GeMg2P2Rh5 [P4/mbm] by DFT-r2SCAN => interband ε2 (3 eV) 13, interband ε2 (5 eV) 8.8
Cu2Ga2Ni2Pt [C2/m] by DFT-r2SCAN => interband ε2 (3 eV) 11, interband ε2 (5 eV) 8.4
Ag2In4Sr3 [C2/m] by DFT-r2SCAN => interband ε2 (0.5 eV) 39, interband ε2 (0.75 eV) 24, interband ε2 (1 eV) 18, interband ε2 (1.25 eV) 19, interband ε2 (1.5 eV) 38, interband ε2 (2 eV) 19
Sr2PtAl [R3m] by r²SCAN+rVV10 => interband ε2 (0.5 eV) 61, interband ε2 (0.75 eV) 20, interband ε2 (1 eV) 12, interband ε2 (1.25 eV) 11, interband ε2 (1.5 eV) 11, interband ε2 (2 eV) 6.6